DFT results

When TaNbSi3C5 (space group P3m1) (under 3 GPa pressure) is calculated with PBEsol+DMFT, the electronic heat capacity coefficient is 10.40 mJ/(mol K²). We ran PBEsol+DMFT on CoRu2 (space group Cmcm) (on the lattice of CoNi2) and found that its electronic heat capacity coefficient is 8.346 mJ/(mol K²). We ran PBEsol+DMFT on B2 NiTi (space group Pm-3m) and found that its electronic heat capacity coefficient is 7.896 mJ/(mol K²). We ran PBEsol+DMFT on TiFe3Al2 (space group P4/mmm) and found that its electronic heat capacity coefficient is 30.990 mJ/(mol K²). We ran PBEsol+DMFT on Fe9Al2Ge (space group P-3m1) and found that its electronic heat capacity coefficient is 361.1 mJ/(mol K²). We ran PBEsol+DMFT on CoIr2Al4 (space group C2/m) and found that its electronic heat capacity coefficient is 15.365 mJ/(mol K²). When GdCoAl5 (space group P4/mmm) is calculated with PBEsol+DMFT, the electronic heat capacity coefficient is 4.585 mJ/(mol K²). We ran PBEsol+DMFT on TaNbAs4 (space group P1) and found that its electronic heat capacity coefficient is 1.068 mJ/(mol K²). When YNiSi2 (space group R-3m) is calculated with PBEsol+DMFT, the electronic heat capacity coefficient is 3.180 mJ/(mol K²). We ran PBEsol+DMFT on VHf2S3Se3 (space group P3m1) (constrained to the VPt2S3Se3 lattice) and found that its electronic heat capacity coefficient is 32.571 mJ/(mol K²). We ran PBEsol+DMFT on MoPt2 (space group Immm) (-1.5% strain applied along the [100] axis) and found that its electronic heat capacity coefficient is 4.668 mJ/(mol K²). We ran PBEsol+DMFT on a (0001) slab of Ta5Mo2 (space group R-3m) (slab thickness = 6.5 Å) and found that its electronic heat capacity coefficient is 30.926 mJ/(mol K²). When LiVPtZn (space group F-43m) (constrained to the LiNbPtZn lattice) is calculated with PBEsol+DMFT, the electronic heat capacity coefficient is 0.520 mJ/(mol K²). We ran PBEsol+DMFT on Nb2TiSiC4 (space group P3m1) and found that its electronic heat capacity coefficient is 11.072 mJ/(mol K²). When V2PtSi2 (space group Immm) is calculated with PBEsol+DMFT, the electronic heat capacity coefficient is 11.235 mJ/(mol K²). We ran PBEsol+DMFT on NiAs-type TiSe (-1% equibiaxial strain in (11-20)) and found that its electronic heat capacity coefficient is 4.766 mJ/(mol K²). We ran PBEsol+DMFT on MoAlOF2 (space group P4/mmm) (on the lattice of MoInOF2) and found that its electronic heat capacity coefficient is 31.220 mJ/(mol K²). When Ag2CuInS4 (space group I-42m) (+0.8% biaxial strain in the (001) plane) is calculated with PBEsol+DMFT, the electronic heat capacity coefficient is 17.088 mJ/(mol K²). When NdCo2As2 (space group I4/mmm) is calculated with PBEsol+DMFT, the electronic heat capacity coefficient is 43.300 mJ/(mol K²). When Ni5PdGe3 (space group Amm2) is calculated with PBEsol+DMFT, the electronic heat capacity coefficient is 6.948 mJ/(mol K²). We ran PBEsol+DMFT on Cu2Co2PtNi (space group P4/mmm) (-1% biaxial strain in the (001) plane) and found that its electronic heat capacity coefficient is 120.54 mJ/(mol K²). We ran PBEsol+DMFT on CoAl2 (space group I4/mmm) and found that its electronic heat capacity coefficient is 4.752 mJ/(mol K²). When Hf3TiPt6 (space group Amm2) is calculated with PBEsol+DMFT, the electronic heat capacity coefficient is 12.67 mJ/(mol K²). We ran PBEsol+DMFT on Co3Ni2Ag3 (space group Cmmm) and found that its electronic heat capacity coefficient is 282.56 mJ/(mol K²).